DFT-r2SCAN run on SrNiAuAg [R3m, no. 160] finished: lowest optical phonon frequency at Γ (imaginary shown as negative) = 65.90 cm⁻¹